First-principles data

[OFR2] NbTiHfN3 (#107): atomic volume = 10.6 A^3/atom
[r2SCAN] Co2Ni7 (P-31m): B_0 = 223 GPa
[r2SCAN] AuGeSi (#25): formation energy = 0.08 eV atom⁻¹
[r2SCAN+rVV10 with HSE06 band edges] SrO2(001) grown on BaSiO3(001): hole barrier from SrO2 into BaSiO3 = 0.956 eV, electron barrier from BaSiO3 into SrO2 = -0.799 eV
[r2SCAN] Ga6Ir4Y (#187): DOS at E_F = 0.41 per eV per atom
[r2SCAN+rVV10] Nb2SiO7 (#5): net magnetization = 0.00 μB/atom
[r2SCAN] Sn6Ag6Y (#71): DOS at E_F = 0.30 per eV per atom
[PBEsol+DMFT] Sn7BeMn4 (#71), intermediate pair configuration: largest local d moment surviving at long times in the paramagnet = 2.120 μB, largest instantaneous d-electron local moment = 2.710 μB
[r2SCAN] IrSiO4 (#1), NSP calculation: atomic volume = 11.3 A^3/atom
[HSE06] Cu2C3S3 (#2), sulfur-site platinum (site 2 of 3), site fraction 1/12: DOS near E_F (about ±0.4 eV) = 0.149 states/eV per atom
[r2SCAN+rVV10 shifted to the HSE06 gap] C18H18S4 (#14): static refractive index n(0) = 1.96, clamped-ion dielectric permittivity ε(∞) = 3.83, RI at 589 nm = 2.06, Δn(λ → ∞) = 0.364, double refraction for 589 nm light = 0.445, Abbe number = 10
[PBEsol] Al3Rh (#63), at the lattice parameters of AgAl3: DOS near E_F (about ±0.2 eV) = 0.447 states/eV per atom
[r2SCAN] Mn4Ti5Mg (#123): ratio of absorption cross-section to particle volume for a small sphere suspended in water at wavelengths of 400 to 700 nm = 10 μm²/μm³, ratio of absorption cross-section to particle volume for a small sphere suspended in water at wavelengths of 700 to 1350 nm = 4.7 μm²/μm³
[r2SCAN+rVV10] FeNi(100) on top of RuSb2(110) (remark: this method failed a lab check: work of separation): work of separation = 2.76 J/m^2
[r2SCAN with HSE06 band edges] GaMg2CuS4 (#121), sulfur vacancy defect: ε(0/+2) − E_v = 0.86 eV, E_c − ε(0/+2) = 2.10 eV, ε(−1/0) − E_v = 2.92 eV, E_c − ε(−1/0) = 0.04 eV
[r2SCAN] Al5Au2Y (#71): atomic volume = 18.5 A^3/atom